Computed values

Compound, Space group, Method, Remark, Result
GaAlSb2, Pmc21, LDA, -, cell volume V 224.6 Å³; number of formula units Z 2; volume per atom 28.07 Å³
NbW4, R-3m, MACE-MPA-0 (machine-learned potential), -, cell volume V (hexagonal axes) 246.4 Å³; number of formula units Z 3
TiNiSi-type HoPdAl, -, r2SCAN, -, cell volume V (12 atoms) 232.9 Å³
WRh3, P63/mmc, PBE, -, cell volume V (8 atoms) 114.8 Å³
BaLaFeTiO6, F-43m, r2SCAN+U, -, cell volume V (Z = 4) 498.8 Å³; volume per atom 12.47 Å³
C12H15NO, P21, r2SCAN+rVV10, -, cell volume V (58 atoms) 485.5 Å³
ordered Ga0.5Al0.5N, P3m1, r2SCAN, -, cell volume V (8 atoms) 87.31 Å³
Na6OSI2, Fm-3m, HSE06, -, cell volume V (40 atoms) 984.5 Å³
V3(BO3)2, Pnnm, r2SCAN+U, -, cell volume V (Z = 2) 218.9 Å³
KLiBe2As2, P-3m1, r2SCAN, -, cell volume V 113.2 Å³; number of formula units Z 1
rock-salt RbI, Fm-3m, revPBE+D3(BJ), -, cell volume V 404.7 Å³; number of atoms in the cell 8
Cs3U3SnS8, R-3m, r2SCAN+rVV10, -, "cell volume V (hexagonal axes, 45 atoms) 1411 Å³"
Mg2NbPd3, P4/mmm, HSE06, -, cell volume V 94.39 Å³; number of atoms in the cell 6; volume per atom 15.73 Å³
AlSc2In, P4/mmm, BEEF-vdW, -, cell volume V 84.27 Å³; number of formula units Z 1
CuAu, I41/amd, r2SCAN, -, cell volume V (Z = 4) 117.1 Å³
SnPbSi6, P-42m, MACE-MPA-0 (machine-learned potential), -, cell volume V 195.6 Å³; number of formula units Z 1
ZrTa2WC4, Cmmm, WC, -, cell volume V (16 atoms) 179.1 Å³; volume per atom 11.20 Å³
LiRh4AlGe2, P4/mmm, r2SCAN, -, cell volume V 104.6 Å³; number of atoms in the cell 8
Pb5S4Te, C2/m, PET-OMat-S (machine-learned potential), -, cell volume V 573.1 Å³; number of formula units Z 2; volume per atom 28.65 Å³
AgTl2AlF6, Fm-3m, LDA, -, cell volume V 571.0 Å³; number of atoms in the cell 40
Co2RhAl3, P4/mmm, mBEEF, -, cell volume V (6 atoms) 70.94 Å³; volume per atom 11.82 Å³
InAl4N5, R-3m, r2SCAN, -, cell volume V (hexagonal axes) 272.8 Å³; number of atoms in the cell 30; volume per atom 9.094 Å³
VCr2AlO6, R3, PBE, not the ground state, cell volume V (hexagonal axes) 291.8 Å³; number of formula units Z 3; volume per atom 9.726 Å³
Sn2Ge2SSe3, R3m, revTPSS, doubtful: it relaxed to a cell whose proportions differ from the given one's by over 8%, cell volume V (hexagonal axes) 575.7 Å³; number of atoms in the cell 24
Al2PAs, R3m, PBEsol, -, cell volume V (hexagonal axes) 260.5 Å³; number of formula units Z 3; volume per atom 21.71 Å³
HfZr2CN2, I4mm, PBEsol, -, cell volume V (12 atoms) 143.6 Å³
Ga2S3, Cmc21, rVV10, -, cell volume V 417.0 Å³; number of formula units Z 4; volume per atom 20.85 Å³
ordered Mg0.25Cd0.25Zn0.5S, I-42m, r2SCAN, -, cell volume V 346.2 Å³; number of atoms in the cell 16
LaAs, F-43m, LDA, -, cell volume V 296.2 Å³; number of atoms in the cell 8
CuIn2, Fm-3m, LAK, -, cell volume V 269.7 Å³; number of atoms in the cell 12
TaRu3Co2, P-6m2, SevenNet-0 (machine-learned potential), -, cell volume V (Z = 1) 84.27 Å³
Cr4Mg, I4/m, vdW-DF3-opt1, -, cell volume V (Z = 2) 123.0 Å³